ScCoRh2C (P4/mmm) | DFT-r2SCAN | partial DOS of Sc 3d states at EF per eV and Sc atom 0.046 | partial DOS of Co 3d states at EF per eV and Co atom 0.44 | partial DOS of Rh 4d states at EF per eV and Rh atom 0.35 | partial DOS of C 2p states at EF per eV and C atom 0.095
BaIr2Ga2 (Fddd) | DFT-r2SCAN | partial DOS of Ba 5d states at EF per eV and Ba atom 0.035 | partial DOS of Ir 5d states at EF per eV and Ir atom 0.044 | partial DOS of Ga 4s states at EF per eV and Ga atom 0.005 | partial DOS of Ga 4p states at EF per eV and Ga atom 0.051